First-principles data

| Compound | Space group | Theory | Total moment μ_tot [μB per formula unit] |
|---|---|---|---|
| MnCrGeO6 | Amm2 | r2SCAN+U | 2.00 |